DFT results

Within r²SCAN, RbHoO2 (R-3m) (at 600 kelvin) is found to have a 3rd-order/2nd-order force ratio in percent for thermal displacements with classical statistics of 26, a % of heat-carrying phonon scattering from 4ph processes of 21 and a percentage contribution of tunneling to thermal conductivity of 6.

The point defect Cu_i in ordered Mg2.5Zn0.5N2 (Pmmn) was studied in r2SCAN, against HSE06's band edges, where its depth of the defect's deepest level from the nearer band edge equals 0.49 eV.

LaPtAlSi2 (I4mm) was studied in r²SCAN, where its average Bader volume per La atom equals 21.2 Å^3, its average Bader volume per Pt atom equals 27.1 Å^3, its average Bader volume per Al atom equals 9.1 Å^3 and its average Bader volume per Si atom equals 18.9 Å^3.

Within r2SCAN shifted to the HSE06 gap, GdAuO3 (Pbcm) is found to have a static refractive index n(0) of 2.27, an ε_∞ of 5.18, a refractive index at 589 nm of 2.36, a long-wavelength Δn of 0.297, a birefringence Δn at 589 nm of 0.345 and an Abbe value of 20.

Within PET-MAD-S 1.6 (machine-learned potential), MgCu2SiSeTe3 (Cm) is found to have a minimum optical phonon frequency ω_min at the Γ point (imaginary modes negative) of 54.78 cm-1.

Within HSE, MgZn6S6Se (R3m) (+2% equibiaxial strain in (0001), other strain components zero) is found to have a theoretical smallest direct gap of 2.691 eV.

Pnma SrCaGe(001) on Pnma SrCaSi(001) was studied in r2SCAN+rVV10, where its separation work equals 1.61 J/m², its minimum atom–atom distance between film and substrate equals 3.06 Å and its interface dipole equals 0.0119 eV.

ScMg2Pd2Zn (Pmc21) was studied in r²SCAN, where its spectral reflectance R(λ) at 450 nm equals 56 %, its spectral reflectance R(λ) at 550 nm equals 64 %, its spectral reflectance R(λ) at 633 nm equals 68 % and its spectral reflectance R(λ) at 650 nm equals 69 %.

Mobile holes (h⁺) in sodium tetrafluoroberyllate (P21/c) was studied in r2SCAN + SOC (remark: The holes are so heavy that they may hop rather than move in bands, which the calculation assumes), where its maximum PF/τ at 300 K equals 3.8 ×10¹⁰ W/(m K² s), its maximum PF/τ at 600 K equals 4.2 ×10¹⁰ W/(m K² s) and its maximum PF/τ at 900 K equals 4.0 ×10¹⁰ W/(m K² s).

Within r²SCAN, the (112) surface plane of Pt4Zn3Al (I4/mmm) is found to have a specific surface energy of 1.65 J/m².

BaAg2AuIn (Imm2) was studied in r²SCAN (remark: metallic, and in good metals electrons carry most of the heat), where its Pugh ratio (K/G) equals 3.80, its speed of sound (longitudinal) equals 2.97 km s⁻¹, its transverse elastic wave velocity v_t equals 1.31 km s⁻¹, its average speed of sound equals 1.48 km s⁻¹, its characteristic Debye temperature Θ equals 150 K and its minimum lattice thermal conductivity equals 0.36 W/m·K.

The point defect Sc_Sr in SrSc2F8 (C2/m) was studied in r2SCAN with HSE06 band edges (remark: further charges may be stable), where its ZPL for capture of a valence-band hole (initial charge state 0) equals 6.73 eV.

Within r²SCAN, triiron aluminide (P2/m) is found to have an absorptive part of the interband relative permittivity at 0.5 eV of 41, an absorptive part of the interband relative permittivity at 0.75 eV of 36, an absorptive part of the interband relative permittivity at 1 eV of 30, an absorptive part of the interband relative permittivity at 1.25 eV of 27, an absorptive part of the interband relative permittivity at 1.5 eV of 23 and an absorptive part of the interband relative permittivity at 2 eV of 18.

Ag2AuAsS4 (I-4) was studied in HSE06 + SOC, where its σ/τ at zero doping and T = 600 K equals 0.0013 ×10¹⁸ per Ω m s and its σ/τ at zero doping and T = 900 K equals 0.041 ×10¹⁸ per Ω m s.

The (001) surface of SnP2 (P-421m) was studied in r²SCAN, where its specific surface energy equals 0.13 J/m².

Within r²SCAN, Cu2TiSn (P63/mmc) is found to have a real part of the relative permittivity at 633 nm of 7.3 and an imaginary part of the relative permittivity at 633 nm of 27.